Calculated properties

When MgCd2TeS2 [Cc] is calculated with PET-MAD-S 1.6 (machine-learned potential), the unit cell volume is 657.3 Å³ and the number of atoms in the cell is 24. We ran MACE-MPA-0 (machine-learned potential) on Fe3Ag3Ga2 [Pmmm] and found that its unit cell volume is 120.4 Å³ and its number of formula units Z is 1. We ran HSE12s on Cd2Hg3S3Se2 [Imm2] and found that its volume of the unit cell (20 atoms) is 540.7 Å³. When Mg3CdS4 [Pmn21] is calculated with HSEsol, the unit cell volume is 366.1 Å³ and the number of formula units Z is 2. We ran PBE on the Mn-Al compound Mn2Al5 [P4/mbm] and found that its unit cell volume is 208.2 Å³ and its number of formula units Z is 2. When the Ba-Ag-Ga compound BaAgGa3 [I4mm] is calculated with r2SCAN, the cell volume (Z = 2) is 230.0 Å³. When PbHg2ZnTe4 (lead mercury zinc telluride) [P3m1] is calculated with r2SCAN0, the cell volume (8 atoms) is 284.8 Å³ and the volume per atom is 35.59 Å³. We ran PET-OMat-S (machine-learned potential) on Y4Se5S [P-1] and found that its unit cell volume is 283.9 Å³ and its number of atoms in the cell is 10. When SnMgO2 [P21/m] is calculated with PET-OMAD-S (machine-learned potential), the unit cell volume is 128.4 Å³, the number of formula units Z is 2 and the volume per atom is 16.05 Å³. We ran PBE on Li3MnGe4 (lithium manganese germanide) [P-1] and found that its cell volume V (16 atoms) is 264.2 Å³ and its volume per atom is 16.51 Å³. We ran r2SCAN on the Li-Sn compound Li13Sn5 [P-3m1] and found that its unit cell volume is 324.0 Å³ and its number of formula units Z is 1. When iron orthotitanate (Fe2TiO4) [Imma] is calculated with rev-vdW-DF2, the unit cell volume is 296.5 Å³, the number of formula units Z is 4 and the volume per atom is 10.59 Å³. We ran rev-vdW-DF2 on antifluorite diberyllium boride [Fm-3m] and found that its volume of the conventional unit cell (Z = 4) is 95.04 Å³. When CsBiF4 (cesium bismuth fluoride) [R-3m] is calculated with PBEsol, the cell volume V (hexagonal axes) is 351.4 Å³ and the number of formula units Z is 3. When In4AlNSb4 [R3m] is calculated with HSE06, the unit cell volume (hexagonal axes) is 900.4 Å³ and the number of formula units Z is 3. When indium phosphide (InP) is calculated with PBE, the cell volume (8 atoms) is 211.6 Å³. When Sn2GeSiO8 [P2/m] is calculated with r2SCAN, the volume of the unit cell is 123.1 Å³ and the number of formula units Z is 1. We ran WC on sodium chloride (NaCl) and found that its cell volume is 179.4 Å³ and its number of atoms in the cell is 8. We ran HSE06 on Zr3W3Ge2Si [P-62m] and found that its cell volume V is 153.2 Å³ and its number of formula units Z is 1. When Pd3Se4 (palladium selenide) [R-3m] is calculated with vdW-DF-cx, the conventional cell volume (hexagonal axes, Z = 3) is 400.7 Å³. We ran r2SCAN+rVV10 on Sc2Ag3Sb3 (scandium silver antimonide) [R-3m] and found that its unit cell volume (hexagonal axes) is 536.4 Å³ and its number of formula units Z is 3. We ran PBEsol on Nb3MoCN2 [Immm] and found that its unit cell volume (14 atoms) is 161.9 Å³. We ran HSEsol on BaPtZn2Sn [I4mm] and found that its volume of the unit cell is 226.7 Å³, its number of atoms in the cell is 10 and its volume per atom is 22.67 Å³. We ran PBEsol on rock-salt hafnium nitride [Fm-3m] and found that its unit cell volume is 91.22 Å³ and its number of formula units Z is 4. We ran r2SCAN on Na3BiAs6Se12 [P-3] and found that its unit cell volume (22 atoms) is 615.9 Å³. When the Li-Pb-Bi compound LiPbBi [P4/nmm] is calculated with PET-OMAD-S+D3(BJ) (machine-learned potential), the cell volume (Z = 2) is 148.8 Å³. When the Sr-Ca-Cu compound Sr3CaCu2 [P4/mmm] is calculated with LDA, the conventional cell volume is 179.7 Å³ and the number of atoms in the cell is 6. We ran rev-vdW-DF2 on PbSi3C3Sn [R3m] and found that its cell volume (hexagonal axes) is 365.3 Å³, its number of atoms in the cell is 24 and its volume per atom is 15.22 Å³. When the Co-Ga-Al compound Co5GaAl4 [P4/mmm] is calculated with PET-OMat-S (machine-learned potential), the unit cell volume is 116.6 Å³ and the number of formula units Z is 1. When Mn2CoO3 (manganese cobalt oxide) [P-3m1] is calculated with rigid-ion Morse (force field) (remark: doubtful: it relaxed to a cell whose proportions differ from the given one's by over 8%), the unit cell volume (6 atoms) is 62.78 Å³. We ran PBE+D3(BJ) on AgInCl4 (silver indium chloride) [C2/m] and found that its cell volume V is 301.1 Å³ and its number of atoms in the cell is 12. When the Ni-In-Au-Sn compound Ni2InAuSn2 [P-4m2] is calculated with BEEF-vdW, the cell volume V is 120.1 Å³ and the number of formula units Z is 1.